Simulation summary

Ca2Co12P7 (P-6), (0001) surface, ending in CaCo6P3 over CaCo6P4 and, on the other side, ending in CaCo6P4 over CaCo6P3 / r²SCAN / mean E_surf 1.99 J/m2 / average of the principal surface stresses (mean of both faces, tension positive) 1.6 N/m
Co-Al compound Co7Al12 (P-1), (010) surface plane, terminated by Al over Al and Co and, on the other side, terminated by Al over CoAl / r²SCAN / mean E_surf 2.01 J/m2 / average of the principal surface stresses (mean of both faces, tension positive) 1.9 N/m
Ti8Al4CO3 (P-3m1), (0001) surface, ending in Al over Ti, O, Ti, Al, Ti, O, Ti, Al and Ti and, on the other side, ending in Ti over C / r²SCAN / mean E_surf 2.23 J/m2 / average of the principal surface stresses (mean of both faces, tension positive) 3.0 N/m
Sc8Se (P-62m), (11-20) surface, ending in half a plane of Sc over 2 Sc and, on the other side, ending in half a plane of Sc over Sc2Se / r²SCAN / mean E_surf 1.28 J/m2 / average of the principal surface stresses (mean of both faces, tension positive) 0.9 N/m
K2NiF4-type dicalcium silicate(101) slab, terminated by a half-occupied layer of Ca over O / r²SCAN / mean E_surf 1.38 J/m2 / offset of occupied surface levels above the VB edge 0.40 eV / depth of empty surface states below the conduction band minimum 2.28 eV / average of the principal surface stresses (mean of both faces, tension positive) 0.9 N/m
Nb2O5 (P1), (001) surface, ending in 3 O over O, 3 O and 4 Nb / r²SCAN / mean E_surf 0.60 J/m2 / offset of occupied surface levels above the VB edge 0.15 eV / average of the principal surface stresses (mean of both faces, tension positive) 2.7 N/m
Pt-Sn compound Pt2Sn3 (P6_3/mmc), (10-11) surface plane, terminated by Pt over Sn and, on the other side, terminated by 2 Sn over Pt / r²SCAN / mean E_surf 0.92 J/m2 / average of the principal surface stresses (mean of both faces, tension positive) 1.1 N/m
Tb2Mo3Si4 (terbium molybdenum silicide) (P2_1/c), (001) surface plane, terminated by Mo over Tb and, on the other side, terminated by Tb over 2 Si / r²SCAN / mean E_surf 2.19 J/m2 / average of the principal surface stresses (mean of both faces, tension positive) 2.2 N/m
ScCo6Ge4 (scandium cobalt germanide) (P-6m2), (10-10) surface plane, terminated by Sc over Co and, on the other side, terminated by 2 Co over Ge / r²SCAN / mean E_surf 1.84 J/m2 / average of the principal surface stresses (mean of both faces, tension positive) -2.4 N/m
Hg2CdSe2S (Cmc21), (110) surface, ending in Hg2Se2 over HgCdSeS and, on the other side, ending in HgCdSeS over HgCdSeS / r²SCAN+rVV10 / mean E_surf 0.33 J/m2 / average of the principal surface stresses (mean of both faces, tension positive) 0.2 N/m
Fe-Ga compound FeGa (R-3m), (10-11) surface plane, terminated by Fe2Ga over 2 Fe and, on the other side, terminated by Fe over 2 Ga / r²SCAN / mean E_surf 1.47 J/m2 / average of the principal surface stresses (mean of both faces, tension positive) 1.5 N/m
Sc3WO7 (scandium tungsten oxide) (C222_1), (110) surface plane, terminated by a half-occupied layer of O over 2 O and O and, on the other side, terminated by a half-occupied layer of O over 2 O, 2 Sc, 2 Sc, 2 O, 2 O and 2 O / r²SCAN+U / mean E_surf 0.96 J/m2 / offset of occupied surface levels above the VB edge 0.39 eV / average of the principal surface stresses (mean of both faces, tension positive) 2.1 N/m
Sc-Zr-Cu compound Sc3ZrCu4 (P4/mmm), (001) surface plane, terminated by Cu over Sc, Cu, Sc, Cu and Zr and, on the other side, terminated by Sc over Cu and Zr / r²SCAN / mean E_surf 1.72 J/m2 / average of the principal surface stresses (mean of both faces, tension positive) 0.9 N/m
half-Heusler ScNiBi(111) slab (F-43m), terminated by Bi over Ni and, on the other side, terminated by Sc over Ni / r²SCAN / mean E_surf 1.53 J/m2 / average of the principal surface stresses (mean of both faces, tension positive) 1.2 N/m
Li9Al4Sn5 (P-3m1), (10-11) surface, ending in half a plane of Sn over Li and, on the other side, ending in half a plane of Sn over Li and Li / r²SCAN / mean E_surf 0.50 J/m2 / average of the principal surface stresses (mean of both faces, tension positive) 1.4 N/m
Mg-Ag-Au compound MgAgAu4 (C2/m), (110) surface plane, terminated by a half-occupied layer of Au over Ag and, on the other side, terminated by a half-occupied layer of Au over Au and Mg / r²SCAN / mean E_surf 1.05 J/m2 / average of the principal surface stresses (mean of both faces, tension positive) 1.2 N/m
4H-niobium diselenide(0001) slab, terminated by Se over Nb, Se, Se, Nb, Se and Se / r²SCAN+rVV10 / mean E_surf 0.19 J/m2 / work of cleavage 23.9 meV/Å^2 / average of the principal surface stresses (mean of both faces, tension positive) 0.1 N/m
DyRh2Ge2 (dysprosium rhodium germanide) (I4/mmm), (101) surface plane, terminated by Rh over Ge and, on the other side, terminated by Dy over Rh / r²SCAN / mean E_surf 1.69 J/m2 / average of the principal surface stresses (mean of both faces, tension positive) 1.0 N/m
Y-Ni-Al compound YNiAl4 (Cmcm), (010) surface plane, terminated by 2 Al over Al and, on the other side, terminated by Al over Y / r²SCAN / mean E_surf 1.54 J/m2 / average of the principal surface stresses (mean of both faces, tension positive) 0.7 N/m
CoBe5 (F-43m), (100) surface, ending in half a plane of Be over 2 Be / r²SCAN / mean E_surf 2.62 J/m2 / average of the principal surface stresses (mean of both faces, tension positive) -0.7 N/m
ordered Hf0.5Zr0.5O2(001) slab (P-4m2), terminated by O over Hf and, on the other side, terminated by O over Zr / r²SCAN / mean E_surf 1.42 J/m2 / offset of occupied surface levels above the VB edge 0.76 eV / depth of empty surface states below the conduction band minimum 0.30 eV / average of the principal surface stresses (mean of both faces, tension positive) 2.2 N/m
spinel-type Fe2AlO4(110) slab, terminated by FeO2 over FeAlO2 and, on the other side, terminated by FeAlO2 over FeO2 / r²SCAN / mean E_surf 1.62 J/m2 / average of the principal surface stresses (mean of both faces, tension positive) -0.2 N/m
Zr-Co-Ir-In compound ZrCoIrIn (F-43m), (111) surface plane, terminated by a half-occupied layer of Co over In and, on the other side, terminated by a half-occupied layer of Co over Zr / r²SCAN / mean E_surf 1.99 J/m2 / average of the principal surface stresses (mean of both faces, tension positive) 2.1 N/m
Y3Cu4Si4 (yttrium copper silicide) (Immm), (001) surface plane, terminated by Y over 2 Cu and, on the other side, terminated by YSi2 over Y / r²SCAN / mean E_surf 1.67 J/m2 / average of the principal surface stresses (mean of both faces, tension positive) 1.6 N/m